Calculated properties

r2SCAN predicts that a (110)-oriented Heusler MgNi2Sn surface (no spin) has a surface energy per unit area of 1.1 J/m². HSE06 gives Y3Zn2In in P4/mmm an E_f of -0.5 eV per atom. r²SCAN+U predicts that Ba3MgMo2O9 in C2 has a shear modulus of 80.2 GPa, a modulus of elasticity of 200 GPa, a Poisson ratio of 0.25, a theoretical density of 6.34 g cm⁻³, a bulk modulus of 133 GPa and a universal anisotropy index A^U of 0.08. r²SCAN+rVV10 predicts that AlCl4In in Pnma, #62 has a me* (DOS) of 2.7 m_0, a conduction-band effective DOS at 300 K of 1.1e+20 cm⁻³, an energy separation to the next conduction band of 0.00 eV, an effective mass of a hole (m*h) of 2.2 m_0, a valence-band density-of-states effective mass of 4.1 m_0 and a valence band effective density of states Nv at 300 K of 2.1e+20 cm⁻³. r²SCAN+D3(BJ) gives SiC (silicon carbide) in Cmmm, #65 (+6.75% shear strain between [010] and [100]) an avg. NN distance rNN of 1.621 Å, a d_min(C–first shell) of 1.371 Å and a d_max from C to its first coordination shell of 1.371 Å. r2SCAN gives Mg5Sc6Zn in Cmmm, #65 a (ρλ)_max (worst transport axis) of 18.4 ×10⁻¹⁶ Ω m² and a spin polarization P of the electric current of 2 %. r²SCAN+U gives CoGaMgO4 in P4122, #91 a calculated Eg^dir of 2.79 eV. r²SCAN+rVV10 predicts that an AlSb(110)/CuAlTe2(110) junction has a barrier height for holes going from AlSb to CuAlTe2 of 0.10 eV. r²SCAN with HSE06 band edges predicts that interstitial O in β-Mg2P2O7 in C2/m (in the growth that favours it most) has a defect formation enthalpy with the Fermi energy at midgap of 1.57 eV. G0W0 from r²SCAN (with r²SCAN's spin-orbit coupling added) predicts that hexagonal lanthanum hydroxide has a calculated Eg^dir (G0W0+SOC) of 6.49 eV and a calculated minimum direct gap minus fundamental gap from G0W0 with spin-orbit coupling of 0.00 eV. HSE06 gives As_Te in CaTe2 in Pa-3, #205 a (+3/+1) level relative to the valence band maximum of 0.11 eV, a (+3/+1) level's depth below the conduction band minimum of 2.48 eV, a (+1/0) level relative to the valence band maximum of 1.05 eV, a donor ionization energy (+1/0) of 1.54 eV, an acceptor ionization energy (0/-1) of 1.10 eV and a (0/-1) level's depth below the conduction band minimum of 1.49 eV. r2SCAN predicts that Co4HfV in F-43m, #216 has an intensity reflection coefficient at 450 nm of 60 %, an intensity reflection coefficient at 550 nm of 59 %, an intensity reflection coefficient at 633 nm of 62 % and an intensity reflection coefficient at 650 nm of 63 %. r²SCAN+DMFT at 600 K with a fixed double counting gives MgMn6P4 in P-6m2 a percentage of magnetic-ion-derived states at the poorer edge of the DMFT gap Eg, reported as 0 if Eg is zero or set by a wide band of 0.00 %. r²SCAN+U gives AgPuO(PO4) in C2/c an energy above the hull (EAH) of 40 meV/atom and a theoretical density of 6.38 g cm⁻³. r2SCAN gives PdTiZn6 in P4/mmm, #123 an interband contribution to ε2 at 3 eV of 14 and an interband contribution to ε2 at 5 eV of 10. r2SCAN predicts that Ag2GeMgS4 in I-4, #82 has a powder SHG coefficient of 9.19 pm/V, a maximum second-order NLO coefficient d for co-polarized fundamental and SH waves of 12.6 pm/V and a Miller's rule coefficient Δ of 0.087 pm/V. r2SCAN predicts that Mn2CoInC in P4/mmm has a (ρλ)_max (worst transport axis) of 20.5 ×10⁻¹⁶ Ω m² and a spin polarization P of the electric current of -2 %. r2SCAN predicts that La2RhIr3As4 in P-4m2 has an E_f of -0.9 eV per atom. PBEsol gives Pb2SrS3 in P-3m1 (remark: doubtful) a one-third of the trace of the high-frequency dielectric tensor of 9.396 and a n∞ (orientational average) of 3.065. r2SCAN predicts that Cr4GaTe8 in F-43m, #216 has a TD-DFT optical penetration depth δp at λ = 30.4 nm of 74.4 nm, a TD-DFT optical penetration depth δp at λ = 58.4 nm of 28.9 nm, a reflectivity at 30.4 nm (TDDFT) of 0.04 % and a reflectivity at 58.4 nm (TDDFT) of 4.3 %. r2SCAN predicts that a-Mg19.7Si18.5Ti2.9O51.8N7.1 (remark: a learned potential made the glass) has a formation energy per atom (ΔEf) of -2.691 eV per atom. optB86b-vdW gives GeIKO6 in P312, #149 a volume per atom of 15 A^3/atom. r2SCAN predicts that BrF5K6 in C2/m, #12 has a distance between the nearest potassium and fluorine atoms of 2.53 Å and a distance between the nearest potassium and bromine atoms of 3.05 Å. r2SCAN predicts that a (100)-oriented AuGeTe3Tl surface in I422, #97 has an E_vac − E_VBM of 5.4 eV.